Calculated properties

HSE06 gives Na2InGaTe4 [#121] a CBM effective mass of 0.17 m₀.